DFT results

formula & symmetry & system & functional & remark & result & experiment \\
\hline
Cs4Rb2ZnFeO5 & Cm & - & r2SCAN+U & - & T_ord (mean field) 3.0 K; Curie–Weiss θ -3.3 K & - \\
TlNaCdSnS₄ & I4̄, no. 82 & - & LDA & doubtful: it relaxed to a cell whose proportions differ from the given one's by over 8% & electron band mass 0.46 m0 & - \\
Li2O & Pnma & - & r2SCAN & - & energy above the convex hull 89 meV/atom; energy of cohesion 3.89 eV/atom; crystallographic density Dx 2.19 g/cc & Li2O (Fm-3m): cohesive energy = 3.99 eV per atom (atomization enthalpy at 298 K, from measured heats, thermochemical cycle), density = 2013 kg/m³ (298 K) \\
Rb₃CePu₃S₈ & R3̄m, no. 166 & - & r2SCAN+rVV10 & - & total DOS at the Fermi energy calculated with SOC 0.92 per eV per atom & - \\
(NH₄)₂TcCl₆ & Fm3̄m, no. 225 & - & r2SCAN+rVV10 & - & energy above the convex hull 0.0 meV/atom; energy of cohesion 3.37 eV/atom; crystallographic density Dx 2.47 g/cc & - \\
La₃P₂Te & P3̄m1, no. 164 & - & r2SCAN+rVV10 & - & imaginary part of the interband dielectric function at 3 eV 7.6; imaginary part of the interband dielectric function at 5 eV 8.0 & - \\
carbon ditelluride (CTe₂) & Pbcn, no. 60 & pressure: 1 GPa & PET-OMat-S+D3(BJ) (machine-learned potential) & without LO-TO splitting & maximum zone-center phonon frequency (no LO-TO splitting) 1031 1/cm & - \\
CuPtO₂ & Pmna, no. 53 & - & GW (G0W0@r2SCAN) & - & QP renormalization factor Z_VBM 0.69; Z_CBM 0.64 & - \\